We ran PBEsol+DMFT at 600 K on Cr2O4Zn (Fd-3m) (double counting: following, kelvin: 600) and found that its magnetic ions' share of the states at the poorer edge of the gap by DMFT, taken as 0 if there is no gap or a wide band sets it is 79 % and its mean lasting moment of the Cr atoms by DMFT is 2.9 μB.
When a sheet of WMoTe4 (Pmma) (2 layers) is calculated with vdW-DF2, the cleavage energy is 0.3 J/m2.
When HfZr2N3 (P-3m1) is calculated with PET-OMAD-S (machine-learned potential), the shear modulus (Hill average) is 141.6 GPa, the Young's modulus (Hill average) is 357.4 GPa, the elastic constant C11 is 427.4 GPa, the elastic constant C12 is 139.2 GPa, the elastic constant C13 is 185.3 GPa and the elastic constant C33 is 381.2 GPa.
When AsMgTl (F-43m) is calculated with r2SCAN+rVV10, the formation energy is -0.2 eV/atom.
We ran DFT (PBE) on the (110) surface of Heusler AlRu2Ti (Fm-3m) (thickness t = 17.0 Å) (remark: doubtful: it includes the strain energy of another functional's geometry) and found that its surface energy is 2.4 J/m2.
When Li9N8Np2 (I4/mmm) is calculated with DFT (r2SCAN), the density is 4.70 g/cm³, the energy above competing phases is 81 meV/atom, the cohesive energy is 3.98 eV/atom and the states at Fermi level is 0.21 per eV per atom.
We ran DFT (PBEsol) on Cu3Au-type PbPt3 and found that its bulk modulus is 208 GPa.
We ran PW91 on cubic BaO3Ti (applied [110]–[001] shear of +5.4%) (remark: doubtful) and found that its hole mass (harmonic mean over directions) is 0.578 m_e.
We ran r2SCAN with independent particles and HSE06's gap on Ba5Hf3O15Sb2 (C2/m) and found that its electronic permittivity by independent particles is 4.31, its Abbe number is 25.0, its spread of the onset of absorption between polarisations is 0.11 eV and its absorption coefficient at 589 nm is 0.00 per μm.
We ran DFT (r2SCAN) on PbGeF8 (I41/amd) and found that its magnetic moment is 0.0 μB/atom.
We ran DFT (r2SCAN) on GdAuSn (F-43m) and found that its volume is 26 Å³/atom.
We ran DFT (r2SCAN) on F3GaLi (P-31m) (temperature: 300) and found that its share of the heat-carrying phonons' scattering that is by four-phonon collisions at 300 K by the Boltzmann equation in r2SCAN is 10 % and its free path beyond which half of the heat is carried at 300 K by the Boltzmann equation in r2SCAN is 23.9 nm.
We ran r2SCAN+rVV10 on ClLaS (R-3m) and found that its formation energy is -2.7 eV/atom.
We ran r2SCAN, from the Fermi surface on D022-Ga3Ti (I4/mmm) and found that its mean plasma frequency is 4.83 eV.
We ran strained cells' stresses (r2SCAN+rVV10) on BiLiTe2 (R-3m) (temperature: 300, carriers: holes, doping: 19) and found that its longitudinal modulus, as AMSET was given it is 63 GPa.
When SnS:Tl ([Tl] = 10^19 cm⁻³, growth temperature 700 °C, anion share 1) is calculated with r2SCAN, the log10 of the holes per cm³ is 20.41, the acceptor level is 0.00336 eV, the log10 of the compensating charge per cm³ is 15.51, the log10 of the solubility per cm³ is 20.64 and the supersaturation is -0.413 eV.